- monoclinic Ta2Ca4O9 (P21/c): r2SCAN meta-GGA isochoric molar heat capacity at 50 K 44 J/(mol K), isochoric molar heat capacity at 100 K 126 J/(mol K), isochoric molar heat capacity at 200 K 238 J/(mol K), isochoric molar heat capacity at 298 K 294 J/(mol K), isochoric molar heat capacity at 600 K 350 J/(mol K), isochoric molar heat capacity at 1000 K 364 J/(mol K)
- tetragonal GaNiSr (P4/nmm): r2SCAN meta-GGA distance to the convex hull 36 meV/atom, atomization energy per atom 3.46 eV atom⁻¹, Fermi-level density of states 0.72 per eV per atom, γ_bare 5.10 mJ/(mol K²), mass density 5.17 g cm⁻³
- tetragonal MnZnCu2S4 (I-42m): r2SCAN meta-GGA isochoric molar heat capacity at 50 K 52.0 J/(mol K), isochoric molar heat capacity at 100 K 107.2 J/(mol K), isochoric molar heat capacity at 200 K 163.2 J/(mol K), isochoric molar heat capacity at 298 K 181.6 J/(mol K), isochoric molar heat capacity at 600 K 194.4 J/(mol K), isochoric molar heat capacity at 1000 K 197.6 J/(mol K)
- orthorhombic Ga2AuCuLa (Imm2): r2SCAN meta-GGA distance to the convex hull 76 meV/atom, atomization energy per atom 3.96 eV atom⁻¹, Fermi-level density of states 0.57 per eV per atom, γ_bare 6.70 mJ/(mol K²), mass density 9.08 g cm⁻³, formation enthalpy with spin-orbit coupling -0.582 eV atom⁻¹
- CuPtCo2O4 (P2/m), 1 + 1 superlattice: PBEsol+DMFT γ 10.480 mJ/(mol K²)
- monoclinic BiBaSb (P21/m): r2SCAN+rVV10 distance to the convex hull 0.0 meV/atom, atomization energy per atom 3.39 eV atom⁻¹, Fermi-level density of states 0.12 per eV per atom, γ_bare 0.84 mJ/(mol K²), mass density 7.14 g cm⁻³, formation enthalpy with spin-orbit coupling -0.874 eV atom⁻¹
- antiperovskite ZnMn3N: r2SCAN, harmonic, at constant volume harmonic phonon specific heat Cph at 298 K using the r2SCAN functional 107.0 J/(mol K)
- hexagonal V3Ta2Ge (P63/mmc): r2SCAN, harmonic, at constant volume harmonic phonon specific heat Cph at 298 K using the r2SCAN functional 138.6 J/(mol K)